DFT results

Formula  Symmetry  Case  Theory  Remark  Result
cubic Ca4Al6O16S  -  -  DFT (r2SCAN)  -  gap slope with pressure 53.7 meV/GPa; computed gap slope with log volume -5.04 eV; computed least direct gap slope with log volume -4.55 eV; hydrostatic bulk modulus 93.9 GPa
Ru2SbAs3  Pm  -  HSE06 with spin–orbit coupling  -  undoped Seebeck coefficient (300 K) 489 μV/K; undoped Seebeck coefficient (600 K) 240 μV/K; undoped Seebeck coefficient (900 K) 143 μV/K
BeMgCd4Se5Te  Cm  -  r²SCAN+D3(BJ)  -  hole mass (harmonic mean over directions) 0.397 m_e
Ag5LaBa2Se6  C2/m  -  r²SCAN+rVV10  -  computed least direct gap 1.63 eV
La2AsTe  P63/mmc  -  DFT (r2SCAN)  -  formation energy -1.89 eV per atom
CrMnMg6O8  P4/mmm  -  r²SCAN+U  -  shear modulus 106 GPa; Young's modulus 263 GPa; Poisson ratio 0.24; density 4.06 g/cm³; hydrostatic bulk modulus 166 GPa; universal anisotropy index 0.26
Ni3TaSe4  P-43m  -  DFT (r2SCAN)  -  electrons per atom (filled shells, Ni 3d) 8.8; band centre from the Fermi level (filled shells, Ni 3d) -1.78 eV; electrons per atom (filled shells, Ta 5d) 4.2; band centre from the Fermi level (filled shells, Ta 5d) -3.32 eV; electrons per atom (filled shells, Se 4p) 4.5; band centre from the Fermi level (filled shells, Se 4p) -3.90 eV
W2Ag3Na3O6F6  R-3  H at an interstitial site, assuming phase equilibrium with the bulk decomposition products  r²SCAN with HSE06 band edges  -  formation energy with Fermi level in mid gap 1.45 eV
Sn3Ge2Se10  P-3m1  -  rVV10  -  lattice constant a 3.906 Å; density 5.625 g/cm³; mean distance to the nearest neighbour 2.747 Å
Co2Mn3Ge5  P3m1  -  DFT (r2SCAN)  -  volume 16.1 Å³ per atom
Zr2Se  Pnnm  (110) surface, terminated by Zr2Se over Zr and, on the other side, terminated by Se over Zr  DFT (r2SCAN)  -  mean surface energy 1.38 J/m²; mean tensile surface stress averaged over directions 1.4 N/m
film of Lu(10-11) on YNiSb(110)  -  -  r²SCAN+rVV10  this method failed a lab check: work of separation  work of separation 2.36 J/m²
Ag5PTe2S4  Amm2  -  r²SCAN with spin–orbit coupling  The undoped crystal's own electrons and holes change the coefficient by 10 μV/K or more up to 10²⁰ per cm³ at 300 K, up to 10²¹ at 600 K and up to 10²¹ at 900 K, and the second set's often at heavier doping and lower temperature too. Those values, of which some even have their sign reversed, hang on the overlap, and on giving electrons and holes the same relaxation time. r2SCAN can close a real gap. HSE06 gives these bands a gap of 0.16 eV  undoped Seebeck coefficient (c, 300 K) -145 μV/K; undoped Seebeck coefficient (c, 600 K) -104 μV/K; undoped Seebeck coefficient (c, 900 K) -71 μV/K
Ta2O5  C2/m  -  HSE06+D3(BJ)  -  mean electron effective mass 0.43 electron masses
InAlSeS2  Cmc21  electrons  r²SCAN with spin–orbit coupling  -  Seebeck coefficient at 600 K (doping 1e+18 per cm³) -463 μV/K; Seebeck coefficient at 600 K (doping 1e+19 per cm³) -274 μV/K; Seebeck coefficient at 600 K (doping 1e+20 per cm³) -145 μV/K; Seebeck coefficient at 600 K (doping 1e+21 per cm³) -80 μV/K
Li6FeBr6Cl2  I4/mmm  -  hybrid DFT (HSE06)  -  computed band gap 3.86 eV
Ti4Ge3Si  P21/m  -  DFT (r2SCAN)  -  absorption of a small sphere in water (400 to 700 nm) 16 μm²/μm³; absorption of a small sphere in water (700 to 1350 nm) 5.3 μm²/μm³
SnZnZrCd  Pmmm  -  DFT (r2SCAN)  -  density 8.117 g/cm³; mean distance to the nearest neighbour 3.000 Å; lattice constant a 4.215 Å; lattice constant b 4.272 Å; lattice constant c 4.406 Å; mean distance from the Cd site to its 12 nearest neighbours 3.039 Å
BaGeB2O6  R-3  -  DFT (r2SCAN)  -  energy above hull 30 meV/atom; cohesive energy 6.11 eV/atom; density 4.63 g/cm³
double perovskite TaInSr2O6  -  substitutional Ti impurity at the Ta site  r²SCAN with HSE06 band edges  further charges may be stable  unpaired electrons (charge +1) 0.00; unpaired electrons (charge 0) 1; unpaired electrons (charge -1) 0.00; unpaired electrons (charge -2) 1
In3ZrSe6  P21/m  -  r²SCAN+rVV10  -  states at the Fermi level 0.22 per eV per atom
a-O60In40  -  F at an interstitial site  hybrid DFT (HSE06)  this method missed its lab check; a learned potential made the glass; often inside a band  standard deviation over sites of the vertical level above valence band (charge 0 to -1) 0.27 eV
(CH3NH3)2HgCl4  Cmce  -  HSE06+D3  -  volume 13.0 Å³ per atom
Bi10SrBa  C2/m  under +6.75% shear between [010] and [100]  DFT-PBEsol  -  mean distance to the nearest neighbour 3.214 Å; shortest distance from Sr to its first shell of neighbours 3.441 Å; longest distance from Sr to its first shell of neighbours 4.293 Å